Simulation summary

[r²SCAN+rVV10] orthorhombic Y3Ge4(001) deposited on tetragonal InGaP2(100) [zincblende (110)] (remark: this method failed a lab check: work of separation): work of separation W_sep = 1.31 J/m²
[r2SCAN] PtIrZr2 (space group Amm2): electronic density of states N(EF) with SO coupling = 0.71 per eV per atom, E_coh (SOC) = 6.75 eV atom⁻¹
[r2SCAN] Fe17Er2C3 (space group R-3m): volume per atom = 12 Å^3/atom
[r²SCAN with spin–orbit coupling] SrLa2Ta2N6 (space group I4/mmm), holes (remark: The undoped crystal's own electrons and holes change the coefficient by 10 μV/K or more up to 10¹⁹ per cm³ at 600 K and up to 10²⁰ at 900 K, and the second set's often at heavier doping and lower temperature too. Those values, of which some even have their sign reversed, hang on the gap, and on giving electrons and holes the same relaxation time. r2SCAN usually makes a gap too narrow. HSE06 gives these bands a gap of 0.84 eV): maximum PF/τ at 300 K = 6.2 ×10¹⁰ W/(m K² s), maximum PF/τ at 600 K = 18 ×10¹⁰ W/(m K² s), maximum PF/τ at 900 K = 28 ×10¹⁰ W/(m K² s)
[r²SCAN+rVV10] glassy 67.1ZrO2·17.3HfO2·8.1Sc2O3·7.5Ta2O5 (remark: a learned potential made the glass): average Born dynamical charge of hafnium = 5.07 e, average Born dynamical charge of oxygen = -2.57 e, average Born dynamical charge of scandium = 3.89 e, average Born dynamical charge of tantalum = 6.10 e, average Born dynamical charge of zirconium = 5.22 e
[r2SCAN] Sn2In3PtY3 (space group P-62m): electronic density of states N(EF) with SO coupling = 0.49 per eV per atom
[r²SCAN+rVV10] tetragonal PbTiO3(210) deposited on tetragonal MgSiAs2(001): work of separation W_sep = 1.34 J/m², shortest interatomic distance across the interface = 1.88 angstrom, interface dipole potential = -0.854 eV
[MACE-MPA-0 (machine-learned potential)] Ni3RuSi8 (space group Pm-3m): wavenumber of the lowest-lying optical phonon at the Brillouin zone centre (negative if imaginary) = 109.3 cm⁻¹
[r2SCAN] cubic spinel cadmium indium oxide(311) (remark: may be polar): specific surface energy = 1.4 J/m²
[HSE06] C4N5S3 (space group P-1): calculated band gap Eg = 1.2 eV
[r²SCAN+U] V2SrO5 (space group Pmmn): VB1–VB2 splitting in the spin channel of the VBM = 0.00 eV
[evGW@r²SCAN] Cd3HgS2Se2 (space group Pmm2), at the lattice parameters of HgMg3S2Se2: calculated smallest direct gap = 1.420 eV